First-principles data

r2SCAN meta-GGA predicts that hexagonal CuNi3Sc2 in P63/mmc, no. 194 has an interband ε2 (0.5 eV) of 88, an interband ε2 (0.75 eV) of 75, an interband ε2 (1 eV) of 42, an interband ε2 (1.25 eV) of 38, an interband ε2 (1.5 eV) of 38 and an interband ε2 (2 eV) of 25. r2SCAN meta-GGA predicts that orthorhombic GaAu5Y6 in Immm, no. 71 has an interband ε2 (0.5 eV) of 72, an interband ε2 (0.75 eV) of 45, an interband ε2 (1 eV) of 23, an interband ε2 (1.25 eV) of 13, an interband ε2 (1.5 eV) of 11 and an interband ε2 (2 eV) of 9.8. r2SCAN meta-GGA gives tetragonal Zn2Ru2SrC in P4/mmm, no. 123 an interband ε2 (3 eV) of 12 and an interband ε2 (5 eV) of 5.5. r2SCAN meta-GGA predicts that hexagonal Ga3Hf5S in P63/mcm, no. 193 has an interband ε2 (3 eV) of 13 and an interband ε2 (5 eV) of 11. r2SCAN meta-GGA gives Sc6RhIr5 in Cmmm an interband ε2 (3 eV) of 6.4 and an interband ε2 (5 eV) of 20. r2SCAN meta-GGA predicts that Ti2CrSi2 in P4/mbm has an interband ε2 (0.5 eV) of 33, an interband ε2 (0.75 eV) of 39, an interband ε2 (1 eV) of 34, an interband ε2 (1.25 eV) of 31, an interband ε2 (1.5 eV) of 27 and an interband ε2 (2 eV) of 25. r2SCAN meta-GGA gives V2AuAl in I4/mmm an interband ε2 (3 eV) of 22 and an interband ε2 (5 eV) of 6.6. r2SCAN meta-GGA gives orthorhombic AlGa2 in Cmmm, no. 65 an interband ε2 (0.5 eV) of 238, an interband ε2 (0.75 eV) of 127, an interband ε2 (1 eV) of 74, an interband ε2 (1.25 eV) of 41, an interband ε2 (1.5 eV) of 37 and an interband ε2 (2 eV) of 15. r2SCAN meta-GGA gives monoclinic Cu4Bi5S10 in C2/m, no. 12 an interband ε2 (3 eV) of 16 and an interband ε2 (5 eV) of 9.2. r2SCAN+rVV10 predicts that orthorhombic BiGaMg in Pnma, no. 62 has an interband ε2 (3 eV) of 23 and an interband ε2 (5 eV) of 4.0. r2SCAN meta-GGA predicts that tetragonal Mo5Ta4 in I4/mmm, no. 139 has an interband ε2 (0.5 eV) of 80, an interband ε2 (0.75 eV) of 66, an interband ε2 (1 eV) of 40, an interband ε2 (1.25 eV) of 32, an interband ε2 (1.5 eV) of 28 and an interband ε2 (2 eV) of 24. r2SCAN meta-GGA predicts that hexagonal Sn3Zr5P in P63/mcm, no. 193 has an interband ε2 (3 eV) of 13 and an interband ε2 (5 eV) of 12. r2SCAN meta-GGA gives monoclinic In2Ni2Ca in C2/m, no. 12 an interband ε2 (0.5 eV) of 62, an interband ε2 (0.75 eV) of 55, an interband ε2 (1 eV) of 41, an interband ε2 (1.25 eV) of 27, an interband ε2 (1.5 eV) of 20 and an interband ε2 (2 eV) of 13. r2SCAN meta-GGA gives monoclinic Zn3LaGe2 in C2/m, no. 12 an interband ε2 (3 eV) of 23 and an interband ε2 (5 eV) of 7.8. r2SCAN meta-GGA predicts that rhombohedral In2Ru3Nb2 in R-3m, no. 166 has an interband ε2 (0.5 eV) of 45, an interband ε2 (0.75 eV) of 36, an interband ε2 (1 eV) of 22, an interband ε2 (1.25 eV) of 18, an interband ε2 (1.5 eV) of 19 and an interband ε2 (2 eV) of 21. r2SCAN meta-GGA predicts that hexagonal TaTi2B6 in P6/mmm, no. 191 has an interband ε2 (3 eV) of 14 and an interband ε2 (5 eV) of 8.9. r2SCAN meta-GGA gives tetragonal GaMgSc2C in P4/mmm, no. 123 an interband ε2 (3 eV) of 15 and an interband ε2 (5 eV) of 7.4. r2SCAN meta-GGA gives YMg3Pd2 in Immm an interband ε2 (3 eV) of 6.6 and an interband ε2 (5 eV) of 4.8. r2SCAN+rVV10 gives monoclinic Bi2Sn in C2/m, no. 12 an interband ε2 (0.5 eV) of 186, an interband ε2 (0.75 eV) of 110, an interband ε2 (1 eV) of 44, an interband ε2 (1.25 eV) of 21, an interband ε2 (1.5 eV) of 12 and an interband ε2 (2 eV) of 4.7. r2SCAN meta-GGA predicts that orthorhombic SnAuCu2 in Ama2, no. 40 has an interband ε2 (3 eV) of 10 and an interband ε2 (5 eV) of 6.0. r2SCAN meta-GGA predicts that tetragonal ZnNi6Ta in P4/mmm, no. 123 has an interband ε2 (0.5 eV) of 29, an interband ε2 (0.75 eV) of 39, an interband ε2 (1 eV) of 53, an interband ε2 (1.25 eV) of 52, an interband ε2 (1.5 eV) of 53 and an interband ε2 (2 eV) of 38. r2SCAN meta-GGA gives tetragonal Ir2ScSi2 in I4/mmm, no. 139 an interband ε2 (3 eV) of 11 and an interband ε2 (5 eV) of 9.3. r2SCAN meta-GGA gives orthorhombic Al6Ag6Sc in Immm, no. 71 an interband ε2 (0.5 eV) of 90, an interband ε2 (0.75 eV) of 71, an interband ε2 (1 eV) of 49, an interband ε2 (1.25 eV) of 41, an interband ε2 (1.5 eV) of 35 and an interband ε2 (2 eV) of 27. r2SCAN meta-GGA gives MgCu4Al in F-43m an interband ε2 (0.5 eV) of 61, an interband ε2 (0.75 eV) of 24, an interband ε2 (1 eV) of 13, an interband ε2 (1.25 eV) of 9.3, an interband ε2 (1.5 eV) of 11 and an interband ε2 (2 eV) of 23.